Calculated properties

- TlHgGaF6 in P312, No. 149, thallium-on-mercury antisite, in the growth limit that most favours this defect: r2SCAN with HSE06 band edges formation energy at the VBM for charge state +1 -1.28 eV, formation energy at the VBM for charge state 0 0.73 eV, formation energy at the VBM for charge state -1 2.25 eV
- Au8Sn3Bi3 in C2/m, No. 12: DFT-r2SCAN density of electronic states at εF 0.39 per eV per atom
- Ca2MnGaS5 in Cmc2_1, No. 36: DFT-r2SCAN Mn 3d orbital occupancy per atom 5.3, VBM-referenced center of mass of the occupied Mn 3d partial DOS -3.16 eV, Ga 4s orbital occupancy per atom 0.9, VBM-referenced center of mass of the occupied Ga 4s partial DOS -8.36 eV, Ga 4p orbital occupancy per atom 1.7, S 3p orbital occupancy per atom 5.0
- R3m MoS2(0001) on I-42d ZnSnAs2(110): r2SCAN+rVV10 with HSE06 band edges Ev(MoS2) - Ev(ZnSnAs2) -0.50 eV, Ec(MoS2) - Ec(ZnSnAs2) 0.27 eV
- Ba3GeO5 in P4/ncc, No. 130, (100) surface, terminated by Ba over O: DFT-r2SCAN perpendicular relaxation of the outermost barium atoms away from the slab's central plane 0.01 Å
- Sr4SnTe5 in I4/mmm, No. 139, negative charge carriers (e⁻): HSE06 with spin–orbit coupling 600 K Seebeck coefficient when doped to 1e+18 carriers per cubic centimeter -477 μV/K, 600 K Seebeck coefficient when doped to 1e+19 carriers per cubic centimeter -282 μV/K, 600 K Seebeck coefficient when doped to 1e+20 carriers per cubic centimeter -125 μV/K, 600 K Seebeck coefficient when doped to 1e+21 carriers per cubic centimeter -56 μV/K
- Be2SnSiAs4 in I-4, No. 82: DFT-r2SCAN mean force-constant self-term for Be 121 N/m, mean force-constant self-term for Sn 193 N/m, mean force-constant self-term for Si 208 N/m, mean force-constant self-term for As 178 N/m
- BiInSe3 in P2_1/m, No. 11: DFT-PBEsol mean atomic volume 27.8 Å³/atom
- PtSTe in C2/m, No. 12, neutral oxygen interstitial, 36-atom supercell, referenced to the pure elements: r2SCAN+D3(BJ)-ATM (remark: doubtful: it includes the strain energy of another functional's geometry) defect formation enthalpy ΔHf -0.76 eV
- Ti5Sn3 in P6_3/mcm, No. 193: DFT-r2SCAN Ti phonon band center 205 cm^-1, Sn phonon band center 146 cm^-1
- BaGaAsO in P6_3mc, No. 186, valence-band holes: r2SCAN with spin–orbit coupling 900 K Seebeck coefficient when doped to 1e+18 carriers per cubic centimeter 626 μV/K, 900 K Seebeck coefficient when doped to 1e+19 carriers per cubic centimeter 432 μV/K, 900 K Seebeck coefficient when doped to 1e+20 carriers per cubic centimeter 251 μV/K, 900 K Seebeck coefficient when doped to 1e+21 carriers per cubic centimeter 102 μV/K
- In2AsN in P4/mmm, No. 123: LAK near-Fermi-level density of states (DOS, window half-width ≈ 0.4 eV) 0.437 states/eV per atom
- NaLi2BP2O8 in P-1, No. 2: DFT-r2SCAN B NQCC (absolute value) 0.300 MHz, highest-frequency B NQR line 0.160 MHz
- Zr2Pd3Pt4 in C2/m: DFT-r2SCAN ρ × λ (worst axis) 24.5 ×10⁻¹⁶ Ω m²
- Cu2Al2TeSe3 in C2, No. 5, nitrogen dopant on a selenium site, Wyckoff position 2b at (0, 0.76, 0.5), most favourable chemical potential limit for the defect: r2SCAN with HSE06 band edges formation energy (EF = Eg/2) 1.93 eV
- SrY2F8 in C2/m, No. 12: DFT-r2SCAN ratio of bulk modulus to shear modulus 3.39, longitudinal speed of sound 5.14 km s⁻¹, shear-wave speed cs 2.36 km s⁻¹, average sound speed v_avg 2.66 km s⁻¹, Debye temp. 336 K, lower limit of lattice thermal conductivity 0.98 W/mK
- Sb2S3(100) [Pnma] grown on Sr2Ta2O7(010) [Cmcm]: r2SCAN+rVV10 work of separation per unit area 0.41 J m⁻², minimum distance across the interface d_min 2.52 Å, interface dipole potential -0.02 eV
- ZnScInF6 in P312, No. 149: DFT-r2SCAN avg. Bader vol. (Zn) 8.8 Å³, avg. Bader vol. (Sc) 8.2 Å³, avg. Bader vol. (In) 30.9 Å³, avg. Bader vol. (F) 16.5 Å³
- Lu2Te5O13 in P-1, No. 2: r2SCAN+rVV10 shifted to the HSE06 gap zero-frequency electronic refractive index 2.10, high-frequency dielectric constant 4.42, index of refraction at 589 nm 2.16, long-wavelength Δn 0.056, birefringence at 589 nm 0.064, Vd 25
- KBaBi in P6_3/mmc, No. 194: r2SCAN+rVV10 calculated smallest valence-to-conduction band separation at the same k-point 0.37 eV, calculated Eg (with SOC) 0.24 eV
- WPt6Ag in P4/mmm, No. 123: DFT-r2SCAN real part ε1 of the complex permittivity for 633 nm light -5.2, imaginary part of the dielectric function at 633 nm 53
- BeMg3S4 in Cm, No. 8: v2-sregTM hole effective mass (harmonic mean over directions) 0.730 m_0
- Ti2Fe2RuIrAl2 in P-4m2, No. 115: DFT-r2SCAN net spin magnetic moment including spin–orbit interaction 0.67 μB per formula unit
- Cs2HgB9Se9 in P-1, No. 2: r2SCAN shifted to the HSE06 gap n(589 nm) at 43° from the b axis 2.06, n(589 nm) at 49° from the b axis 2.25, index of refraction at 35° to the a-axis for a wavelength of 589 nm 2.29
- PNF2 in Cmc2_1, No. 36, (100) surface, terminated by F over PN: r2SCAN+rVV10 perpendicular relaxation of the outermost fluorine atoms away from the slab's central plane 0.00 Å
- ScSeF in P6_3/mmc, No. 194: DD-r2SCANH calculated lowest direct band-gap energy E_dir 2.008 eV
- Sr2N in R-3m, No. 166, (01-18) surface: r2SCAN+rVV10 E_vac − EF 2.66 eV
- CaMnO3 in R-3, No. 148: r2SCAN+U maximum phonon frequency 682 cm^-1, frequency of the highest longitudinal optical (LO) mode at the Γ point 673 cm^-1, DOS-weighted average phonon frequency ωav 379 cm^-1, θD (from mean phonon frequency) 727 K, largest gap in the vibrational density of states (VDOS) 34 cm^-1, zero-point vibrational energy (ZPVE) 70.5 meV atom⁻¹; vs measured: CaMnO3 (orthorhombic distorted perovskite, Pnma): Debye temperature 490 K (ceramic, calorimetric, from T^3 term, 3-10 K, thermal-relaxation calorimetry)
- LaNbVO6 in C2, No. 5: r2SCAN+U electron m* at 16° relative to [101] 12 m_0, conduction-band effective mass along b 17 m_0, electron m* at 15° relative to [10−1] 32 m_0
- SrAg3In in Imma: DFT-r2SCAN Ag 4d orbital occupancy per atom 9.9, centroid of the occupied Ag 4d PDOS (EF = 0) -4.88 eV, In 5s orbital occupancy per atom 1.5, centroid of the occupied In 5s PDOS (EF = 0) -5.43 eV, In 5p orbital occupancy per atom 2.6, centroid of the occupied In 5p PDOS (EF = 0) -2.61 eV
- SrAl4O7 in C2/c, No. 15, magnesium dopant on an aluminum site, frac. coords [0.12, 0.44, 0.77], Wyckoff symbol 8f: DFT-HSE06 (0/−1) acceptor level above the valence band 1.10 eV, (0/−1) acceptor level below the conduction band 4.45 eV
- LaAu10Al2 in Fmmm, No. 69: DFT-r2SCAN Al 3p orbital occupancy per atom 2.5, centroid of the occupied Al 3p PDOS (EF = 0) -4.76 eV